Simulation summary

According to r2SCAN, CaLa2PtAl3Ge2 (Amm2) has an elastic constant (C11) of 167 GPa, an elastic constant (C12) of 60.6 GPa, an elastic constant (C13) of 41.7 GPa, an elastic constant (C22) of 93.5 GPa, an elastic constant (C23) of 65.1 GPa and an elastic constant (C33) of 92.2 GPa. According to r2SCAN+U, perovskite CdVO3 has an elastic constant (C11) of 326 GPa, an elastic constant (C12) of 142 GPa, an elastic constant (C13) of 163 GPa, an elastic constant (C22) of 310 GPa, an elastic constant (C23) of 116 GPa and an elastic constant (C33) of 329 GPa. At the r2SCAN level, Nb4AlC2P (P-6m2) shows an elastic constant (C11) of 339 GPa, an elastic constant (C12) of 89.1 GPa, an elastic constant (C13) of 152 GPa, an elastic constant (C33) of 311 GPa and an elastic constant (C44) of 166 GPa. According to r2SCAN, LaRuAl11 (C2/m) has an elastic constant (C11) of 185 GPa, an elastic constant (C12) of 59.4 GPa, an elastic constant (C13) of 62.0 GPa, an elastic constant (C22) of 199 GPa, an elastic constant (C23) of 67.3 GPa and an elastic constant (C33) of 126 GPa. According to r2SCAN, Sr3Zn8 (Immm) has an elastic constant (C11) of 61.6 GPa, an elastic constant (C12) of 24.2 GPa, an elastic constant (C13) of 36.0 GPa, an elastic constant (C22) of 78.3 GPa, an elastic constant (C23) of 42.2 GPa and an elastic constant (C33) of 70.8 GPa. According to r2SCAN, TiAgZnIn (P4mm) has an elastic constant (C11) of 167 GPa, an elastic constant (C12) of 63.0 GPa, an elastic constant (C13) of 78.2 GPa, an elastic constant (C33) of 137 GPa, an elastic constant (C44) of 54.0 GPa and an elastic constant (C66) of 43.4 GPa. According to r2SCAN, GaAl2P3 (Cc) has an elastic constant (C44) of 47.4 GPa, an elastic constant (C55) of 47.4 GPa, an elastic constant (C66) of 57.8 GPa, an elastic constant (C15) of 15.0 GPa, an elastic constant (C25) of -14.9 GPa and an elastic constant (C35) of -0.1 GPa. According to r2SCAN+rVV10, Au(SeO3)Cl (P-1) has an elastic constant (C45) of 5.3 GPa, an elastic constant (C46) of -2.2 GPa and an elastic constant (C56) of -1.0 GPa.